{"formula": "Rb2Ce2US6", "sg": "C2/m", "xc": "r2SCAN+rVV10", "electron effective mass along a [m₀]": 8.8, "effective electron mass in the b direction [m₀]": 10}
{"formula": "CaTiN2", "sg": "P4/nmm", "xc": "DFT (r2SCAN)", "in-plane (ab) electron effective mass [m₀]": 0.23}
{"formula": "BaCr(AsO4)2", "sg": "C2/m", "xc": "r2SCAN+U", "electron effective mass along a [m₀]": 1.6, "effective electron mass in the b direction [m₀]": 3.9}
{"formula": "Na2ZnSi3O8", "sg": "P21", "xc": "DFT (r2SCAN)", "m_e* along [10−1] [m₀]": 0.48, "effective mass of electrons in the plane perpendicular to that direction [m₀]": 0.49}
{"formula": "YAgSe2", "sg": "P-3m1", "xc": "DFT (r2SCAN)", "in-plane (ab) electron effective mass [m₀]": 0.48, "c-axis electron effective mass [m₀]": 3.2}
{"formula": "BiIn2Se4I", "sg": "Pnma", "xc": "r2SCAN+rVV10", "effective electron mass in the b direction [m₀]": 0.22, "electron effective mass along a [m₀]": 0.77, "c-axis electron effective mass [m₀]": 2.1}
{"formula": "AuScSnS3", "sg": "Pnma", "xc": "DFT (r2SCAN)", "electron effective mass along a [m₀]": 0.29, "effective electron mass in the b direction [m₀]": 0.37, "c-axis electron effective mass [m₀]": 2.2}
{"formula": "Sn2SeS3", "sg": "Cm", "xc": "r2SCAN+rVV10", "effective electron mass at 13° to the c direction [m₀]": 0.36, "effective electron mass in the b direction [m₀]": 0.40, "electron effective mass at 13° from the normal to the bc plane [m₀]": 1.2}
{"formula": "CdV2O(PO4)2", "sg": "Pnma", "xc": "r2SCAN+U", "effective electron mass in the b direction [m₀]": 2.1}
{"formula": "Li2SnP2O7", "sg": "P-1", "xc": "DFT (r2SCAN)", "electron effective mass m_e* at 12° to [1−10] [m₀]": 0.77, "electron effective mass m_e* at 10° to [10−1] [m₀]": 0.93, "electron effective mass m_e* at 7° to [111] [m₀]": 1.6}
{"formula": "Rb3LaPu2S6", "sg": "C2/m", "xc": "r2SCAN+rVV10", "electron effective mass along a [m₀]": 7.5, "effective electron mass in the b direction [m₀]": 8.3}
{"formula": "Au2Ga2Se3S", "sg": "C2", "xc": "DFT (r2SCAN)", "electron effective mass at 6° from the normal to the bc plane [m₀]": 0.26, "effective electron mass in the b direction [m₀]": 0.31, "effective electron mass at 6° to the c direction [m₀]": 1.1}
{"formula": "Cu2CdSiSe2S2", "sg": "Fmm2", "xc": "DFT (r2SCAN)", "effective electron mass in the b direction [m₀]": 0.18, "electron effective mass along a [m₀]": 0.19, "c-axis electron effective mass [m₀]": 0.20}
{"formula": "MgMoPoO6", "sg": "P2_12_12", "xc": "r2SCAN+rVV10", "electron effective mass along a [m₀]": 0.97, "effective electron mass in the b direction [m₀]": 1.3, "c-axis electron effective mass [m₀]": 12}
{"formula": "Na3LiMn2O6", "sg": "C2/m", "xc": "r2SCAN+U", "electron effective mass m_e* at 3° to [101] [m₀]": 2.5, "effective electron mass in the b direction [m₀]": 2.6, "electron effective mass m_e* at 6° to [10−1] [m₀]": 7.0}
{"formula": "layered double perovskite Cs4Bi2CdCl12", "xc": "r2SCAN+rVV10", "in-plane (ab) electron effective mass [m₀]": 0.64, "c-axis electron effective mass [m₀]": 0.56}
{"formula": "ErSeF", "sg": "Pnma", "xc": "DFT (r2SCAN)", "effective electron mass in the b direction [m₀]": 0.32, "c-axis electron effective mass [m₀]": 1.8, "electron effective mass along a [m₀]": 2.0}
{"formula": "gamma-NH4Br", "xc": "r2SCAN+rVV10", "in-plane (ab) electron effective mass [m₀]": 0.34, "c-axis electron effective mass [m₀]": 0.36}
{"formula": "Ba3PN", "sg": "Pmc2_1", "xc": "r2SCAN+rVV10", "electron effective mass along a [m₀]": 0.53, "c-axis electron effective mass [m₀]": 0.61, "effective electron mass in the b direction [m₀]": 0.67}
{"formula": "AgPb(CO3)2", "sg": "C2/c", "xc": "DFT (r2SCAN)", "effective electron mass in the b direction [m₀]": 0.75, "electron effective mass m_e* at 2° from a [m₀]": 7.6}
{"formula": "Ba2Cd(HPO4)2(H2PO4)2", "sg": "P2_1/c", "xc": "DFT (r2SCAN)", "electron effective mass m_e* at 22° from a [m₀]": 0.55, "electron effective mass m_e* at 7° to [101] [m₀]": 0.62, "effective electron mass in the b direction [m₀]": 0.63}
{"formula": "NaCuHfS3", "sg": "P21/m", "xc": "DFT (r2SCAN)", "effective electron mass in the b direction [m₀]": 0.31, "electron effective mass m_e* at 2° from a [m₀]": 0.75, "effective mass of electrons at an angle of 2° to the normal of the ab plane [m₀]": 13}
{"formula": "SmDyNBrCl2", "sg": "C2/m", "xc": "r2SCAN+rVV10", "effective electron mass in the b direction [m₀]": 1.1, "electron effective mass m_e* at 11° from a [m₀]": 1.5, "effective mass of electrons at an angle of 11° to the normal of the ab plane [m₀]": 4.5}
{"formula": "SrMgSF2", "sg": "P4mm", "xc": "DFT (r2SCAN)", "in-plane (ab) electron effective mass [m₀]": 0.51, "c-axis electron effective mass [m₀]": 0.36}